Computed values

With r²SCAN shifted to the HSE06 gap, we obtain for KTlZnF6 (P-31c) a refractive index at 589 nm (across c) of 1.49 and a refractive index at 589 nm (along c) of 1.45. Calculations on Li2PbNpSe4 (P2/m) with r²SCAN shifted to the HSE06 gap yield a refractive index at 589 nm (at 40° from a) of 2.93, a refractive index at 589 nm (along b) of 3.08 and a refractive index at 589 nm (at 19° from c) of 3.22. Calculations on C12H19NO6 (P21) with r²SCAN+rVV10 shifted to the HSE06 gap yield a refractive index at 589 nm (at 28° from c) of 1.61, a refractive index at 589 nm (along b) of 1.65 and a refractive index at 589 nm (at 50° from a) of 1.66. Calculations on UTiBr6 (C2/m) with r²SCAN+U+rVV10 shifted to the HSE06 gap yield a refractive index at 589 nm (at 54° from a) of 0.03, a refractive index at 589 nm (along b) of 1.95 and a refractive index at 589 nm (at 35° from c) of 2.18. Calculations on inverse spinel NiIn2S4 (Imma) with r²SCAN shifted to the HSE06 gap yield a refractive index at 589 nm (along a) of 3.01, a refractive index at 589 nm (along b) of 3.23 and a refractive index at 589 nm (along c) of 3.18. Calculations on La5AuSe8 (I-4) with r²SCAN+rVV10 shifted to the HSE06 gap yield a refractive index at 589 nm (across c) of 3.98 and a refractive index at 589 nm (along c) of 3.38. Calculations on Pb3(PO4)2 (C2/c) with r²SCAN shifted to the HSE06 gap yield a refractive index at 589 nm (at 24° from a) of 1.96, a refractive index at 589 nm (along b) of 1.98 and a refractive index at 589 nm (at 47° from c) of 1.99. Experimentally, it has a refractive index of 1.9702 (single crystal, at 589 nm, in the basal plane). With r²SCAN shifted to the HSE06 gap, we obtain for K2La(NO3)5·2H2O (Fdd2) a refractive index at 589 nm (along a) of 1.66, a refractive index at 589 nm (along b) of 1.56 and a refractive index at 589 nm (along c) of 1.60. Measurements on K2La(NO3)5·2H2O (Fdd2) find a refractive index of 1.495 (single crystal, at 647.6 nm, least principal value) and a refractive index of 1.5297 (single crystal, at 365 nm, least principal value). With r²SCAN shifted to the HSE06 gap, we obtain for CeAg2UO2Te2 (P4mm) a refractive index at 589 nm (across c) of 2.82 and a refractive index at 589 nm (along c) of 2.62. With r²SCAN shifted to the HSE06 gap, we obtain for CsCuH2 (R-3m) a refractive index at 589 nm (across c) of 2.51 and a refractive index at 589 nm (along c) of 2.39. With r²SCAN shifted to the HSE06 gap, we obtain for TbY4N5 (I4/mmm) a refractive index at 589 nm (across c) of 2.99 and a refractive index at 589 nm (along c) of 2.98. With r²SCAN+rVV10 shifted to the HSE06 gap, we obtain for AuGaSe2 (I-42m) a refractive index at 589 nm (across c) of 3.01 and a refractive index at 589 nm (along c) of 2.94. With r²SCAN+rVV10 shifted to the HSE06 gap, we obtain for C5H4LiNO3S (P-1) a refractive index at 589 nm (at 26° from c) of 1.54, a refractive index at 589 nm (at 43° from b) of 1.83 and a refractive index at 589 nm (at 29° from a) of 1.84. With r²SCAN shifted to the HSE06 gap + SOC, we obtain for Cs2HfBi2 (Ibam) a refractive index at 589 nm (along a) of 2.86, a refractive index at 589 nm (along b) of 2.74 and a refractive index at 589 nm (along c) of 2.45. Calculations on Na2PuGeSe4 (P2/m) with r²SCAN+rVV10 shifted to the HSE06 gap yield a refractive index at 589 nm (nearly perpendicular to the bc plane) of 2.69, a refractive index at 589 nm (at 8° from c) of 2.86 and a refractive index at 589 nm (along b) of 3.04. Calculations on C14H19CrNO2S2 (P-1) with r²SCAN+rVV10 shifted to the HSE06 gap yield a refractive index at 589 nm (at 49° from a) of 1.85, a refractive index at 589 nm (at 38° from b) of 1.88 and a refractive index at 589 nm (at 25° from c) of 1.95. With r²SCAN+rVV10 shifted to the HSE06 gap, we obtain for Y2H2BrCl3 (P3m1) a refractive index at 589 nm (across c) of 2.07 and a refractive index at 589 nm (along c) of 1.95. Calculations on Li2InAlF6 (Imm2) with r²SCAN shifted to the HSE06 gap yield a refractive index at 589 nm (along a) of 1.62, a refractive index at 589 nm (along b) of 1.61 and a refractive index at 589 nm (along c) of 1.62. Calculations on Y2MnCrO6 (P2_1/c) with r²SCAN+U shifted to the HSE06 gap yield a refractive index at 589 nm (at 10° from a) of 2.17, a refractive index at 589 nm (at 11° from c) of 2.41 and a refractive index at 589 nm (along b) of 2.45. Calculations on RbK5As2 (P3m1) with r²SCAN+rVV10 shifted to the HSE06 gap yield a refractive index at 589 nm (across c) of 3.20 and a refractive index at 589 nm (along c) of 3.39. With r²SCAN+rVV10 shifted to the HSE06 gap, we obtain for SrGa4Te7 (Pmn2_1) a refractive index at 589 nm (along a) of 3.50, a refractive index at 589 nm (along b) of 3.37 and a refractive index at 589 nm (along c) of 3.29. Calculations on Li3CeSb2 (P-3m1) with r²SCAN shifted to the HSE06 gap yield a refractive index at 589 nm (across c) of 4.04 and a refractive index at 589 nm (along c) of 3.58. Calculations on OsBr3Cl2 (P-1) with r²SCAN+rVV10 shifted to the HSE06 gap yield a refractive index at 589 nm (at 33° from c) of 2.61, a refractive index at 589 nm (at 33° from a) of 3.15 and a refractive index at 589 nm (at 49° from b) of 3.37. With r²SCAN shifted to the HSE06 gap, we obtain for In2S3 (Fddd) a refractive index at 589 nm (along a) of 3.04, a refractive index at 589 nm (along b) of 2.92 and a refractive index at 589 nm (along c) of 2.94. Experimentally, In2S3 (γ, P-3m1) has a refractive index of 2.84 (300 K, Sb-doped) and a refractive index of 3.06 (300 K, As-doped). Calculations on Li2HfCl6 (P-31c) with r²SCAN+rVV10 shifted to the HSE06 gap yield a refractive index at 589 nm (across c) of 1.86 and a refractive index at 589 nm (along c) of 1.83. Calculations on RbCuMgS2 (Cmme) with r²SCAN+rVV10 shifted to the HSE06 gap yield a refractive index at 589 nm (along a) of 2.12, a refractive index at 589 nm (along b) of 2.09 and a refractive index at 589 nm (along c) of 2.14. Calculations on PdH6C4O4 (P2_1/m) with r²SCAN+rVV10 shifted to the HSE06 gap yield a refractive index at 589 nm (at 20° from c) of 1.67, a refractive index at 589 nm (at 13° from a) of 1.70 and a refractive index at 589 nm (along b) of 1.74. Calculations on Li4FeTeO6 (C2) with r²SCAN+U shifted to the HSE06 gap yield a refractive index at 589 nm (perpendicular to the ab plane) of 1.86, a refractive index at 589 nm (along b) of 1.89 and a refractive index at 589 nm (along a) of 1.92. With r²SCAN+rVV10 shifted to the HSE06 gap, we obtain for C13H14N2O6S (P-1) a refractive index at 589 nm (at 22° from c) of 1.56, a refractive index at 589 nm (at 17° from a) of 1.91 and a refractive index at 589 nm (at 15° from b) of 1.96. Calculations on Cs5TcO4F2 (Amm2) with r²SCAN+rVV10 shifted to the HSE06 gap yield a refractive index at 589 nm (along a) of 1.76, a refractive index at 589 nm (along b) of 1.75 and a refractive index at 589 nm (along c) of 1.76. Calculations on RbCe2CuS4 (Cmcm) with r²SCAN+rVV10 shifted to the HSE06 gap yield a refractive index at 589 nm (along a) of 2.38, a refractive index at 589 nm (along b) of 2.32 and a refractive index at 589 nm (along c) of 2.46. With r²SCAN shifted to the HSE06 gap, we obtain for CeAgOTe (P4/nmm) a refractive index at 589 nm (across c) of 2.71 and a refractive index at 589 nm (along c) of 2.80.